{"formula": "Li2Cu8B19C22N19I10", "sg": "P1", "xc": "r2SCAN+rVV10", "unit cell volume [Å³]": 1118, "number of formula units Z": 1, "volume per atom [Å³]": 13.97}
{"formula": "In₂Al₂Sb₃N", "sg": "Cmm2", "xc": "GGA-PBEsol", "unit cell volume (16 atoms) [Å³]": 414.5, "volume per atom [Å³]": 25.91}
{"formula": "dihafnium silicide (Hf₂Si)", "sg": "I4/mcm", "xc": "r2SCAN+SOC", "unit cell volume (Z = 4) [Å³]": 221.8}
{"formula": "TbRu2Ge2", "sg": "I4/mmm", "xc": "r²SCAN", "conventional cell volume (Z = 2) [Å³]": 176.6, "volume per atom [Å³]": 17.66}
{"formula": "Al₃Zn₂Hf₃", "sg": "Cmcm", "xc": "r²SCAN", "volume of the unit cell (Z = 4) [Å³]": 559.4}
{"formula": "Ag3SbS2Te2", "sg": "C2", "xc": "HISS", "cell volume [Å³]": 454.6, "number of formula units Z": 2}
{"formula": "C₁₀H₂₂MgN₄O₁₆P₄", "sg": "P-1", "xc": "rVV10", "unit cell volume [Å³]": 526.9, "number of atoms in the cell": 57}
{"formula": "YMg₄Na₃", "sg": "P4/mmm", "xc": "r²SCAN", "cell volume V [Å³]": 226.4, "number of atoms in the cell": 8}
{"formula": "Al2SnO4", "sg": "Cm", "xc": "r²SCAN", "volume of the unit cell [Å³]": 381.6, "number of formula units Z": 4, "volume per atom [Å³]": 13.63}
{"formula": "HgCu₂Ti", "sg": "Fm-3m", "xc": "r²SCAN", "volume of the unit cell [Å³]": 233.9, "number of formula units Z": 4}
{"formula": "CoSiB₂O₆", "sg": "R-3", "xc": "r2SCAN+U", "cell volume V (hexagonal axes, Z = 3) [Å³]": 247.2}
{"formula": "Hf2CoCuGe2", "sg": "P21/m", "xc": "r²SCAN", "unit cell volume (12 atoms) [Å³]": 184.8}